DFT results

compound, symmetry, system, method, γ_el [mJ/(mol K²)]
AgMn2Hf3, P4/mmm, "(110) face, 6.6 Å film", PBEsol+DMFT, 50.430